Calculated properties

According to hybrid DFT (HSE06), C on Si's site next to O on C's site in 3C-SiC [F-43m] (remark: shallow levels aren't counted) has a highest thermodynamically stable charge state of 2 e and a q_min (most negative stable charge) of 1 e.
According to r²SCAN+U, rhombohedral Cs2BiCu3F12 [R-3m, #166] has a net magnetic moment μ of 0.00 μB per atom.
According to r²SCAN shifted to the HSE06 gap, orthorhombic Cu3VTe2Se2 [Cmm2, #35] has a refractive index n (λ → ∞) of 3.10, a high-frequency dielectric constant of 9.60, a RI at 589 nm of 4.49, a birefringence in the long-wavelength limit of 0.151, a Δn(589 nm) of 0.241 and a direct optical absorption onset E_onset at 1 μm⁻¹ of 1.79 eV.
At the r²SCAN+rVV10 level, amorphous Ge27S24Sb25Se24 (remark: a learned potential made the glass; its conductivities tend to be high) shows a k_min(300 K) in the Cahill-Pohl model of 0.34 W m⁻¹ K⁻¹, a Cahill–Pohl κ_min(T → ∞) of 0.34 W m⁻¹ K⁻¹, a longitudinal acoustic (LA) sound velocity v_LA of 2.69 km s⁻¹ and a transverse sound velocity of 1.52 km s⁻¹.
At the DFT (r2SCAN) level, tetragonal CoPd2Pt2 [I4/mmm, #139] shows a compression modulus of 216 GPa.
According to r²SCAN+rVV10, cubic LaSe(100) on top of monoclinic MgWO4(010) has a closest atomic contact across the interface of 2.35 angstrom and an interfacial dipole shift of -1.23 eV.
According to DFT (r2SCAN), hexagonal Y3Rh2PdSn3 [P-62m, #189] has a critical temperature for superconductivity with Coulomb parameter μ* = 0.10 of 0.00 K and a critical temperature for superconductivity with Coulomb parameter μ* = 0.16 of 0.00 K.
According to r²SCAN+rVV10, the (010) facet of triclinic C16H12MnN2O4 [P-1, #2] (top layer half a plane of H, then half a plane of H and C, from the bulk band edges) has a surface electron affinity of 2.84 eV.
At the DFT (r2SCAN) level, monoclinic RbK3Zn2Pb2 [Pm, #6] shows a magnitude of the Zn quadrupole coupling constant of 34.6 MHz and a maximum zinc nuclear quadrupole resonance (NQR) frequency of 10.2 MHz.
According to r²SCAN+U, triclinic CsCoRuF6 [P-1, #2] has a T_CW of -34 K.
At the r²SCAN+D3(BJ) level, wolframite-type MgMoO4 [P2/c, #13] shows a conduction-band effective mass of 1.81 m₀.
At the r²SCAN+rVV10 level, hexagonal W2MoS6 [P-6m2, #187] shows a m_e* (∥ ab) of 0.48 m₀ and a m_e*[001] of 33 m₀.
At the AM05 level, rhombohedral CuGaW2O6 [R3, #146] (+1.6% biaxial strain parallel to (0001)) shows a N(E) within ~0.2 eV of E_F of 0.545 states/eV per atom.
At the r²SCAN+rVV10 level, Sn2GeTe3 [P-3m1] shows a Te 5s electron count per atom (filled states) of 1.8, a tellurium 5s band centre (filled states only, valence band top at zero) of -11.89 eV, a Te 5p electron count per atom (filled states) of 4.2 and a tellurium 5p band centre (filled states only, valence band top at zero) of -3.46 eV.
At the DFT (r2SCAN) level, hexagonal Ba3ZrRu2O9 [P63/mmc, #194] shows a zz component of the Zr electric-field-gradient tensor in its principal axis system of 1.36 ×10²¹ V/m², an EFG asymmetry (Zr) of 0.00, a magnitude of the Zr quadrupole coupling constant of 5.78 MHz, a maximum zirconium nuclear quadrupole resonance (NQR) frequency of 1.73 MHz, a zz component of the Ru electric-field-gradient tensor in its principal axis system of 10.6 ×10²¹ V/m² and an EFG asymmetry (Ru) of 0.00.
According to r²SCAN+rVV10, monoclinic La6SbTe3S2 [C2/m, #12] has a volume-normalized absorption cross section of a small nanosphere in water (400–700 nm) of 13 μm²/μm³ and a volume-normalized absorption cross section of a small nanosphere in water (700–1350 nm) of 21 μm²/μm³.
According to r²SCAN+rVV10, rhombohedral CuGeAsSe [R3m, #160] has a cell volume per atom of 21.5 Å3/atom.
According to DFT (r2SCAN), rhombohedral LuBN2 [R-3c, #167] has a cell volume per atom of 10.5 Å3/atom.
At the DFT (r2SCAN) level, triclinic BiHf7O16 [P1, #1] shows a formation energy from the elements of -3.41 eV per atom.
According to r²SCAN+U, tetragonal Zn3MnFe8O16 [P-4m2, #115] has an average frequency weighted by the Zn partial VDOS of 183 cm⁻¹, an average frequency weighted by the Mn partial VDOS of 215 cm⁻¹, an average frequency weighted by the Fe partial VDOS of 247 cm⁻¹ and an average frequency weighted by the O partial VDOS of 440 cm⁻¹.
According to hybrid DFT (HSE06), rhombohedral SrMgZn2 [R-3m, #166] has a calculated electronic band gap of 0.00 eV.
According to DFT (r2SCAN), CaY3Al2 [Pmma] (remark: metallic, and in good metals electrons carry most of the heat) has a B/G of 1.43, a v_l of 5.15 km s⁻¹, a transverse acoustic velocity of 3.10 km s⁻¹, an average elastic wave velocity v_m of 3.42 km s⁻¹, a Debye temperature of 340 K and a lower limit of lattice thermal conductivity of 0.70 W m⁻¹ K⁻¹.
According to r²SCAN+rVV10, the (10-10) facet of trigonal ordered Mg0.5Zn0.5Se [P3m1, #156] (top layer MgSe, then ZnSe and, on the other side, top layer ZnSe, then MgSe) has a mean E_surf of 0.52 J/m^2, an E − E_VBM of occupied surface states of 0.11 eV and a tensile surface stress averaged over both faces and all in-plane directions of 0.3 N/m.
At the DFT (r2SCAN) level, tetragonal W3NiRh4 [I4/mmm, #139] shows a Fermi-level DOS projected onto W 5d orbitals (per eV per W atom) of 0.63, a Fermi-level DOS projected onto Ni 3d orbitals (per eV per Ni atom) of 0.98 and a Fermi-level DOS projected onto Rh 4d orbitals (per eV per Rh atom) of 0.47.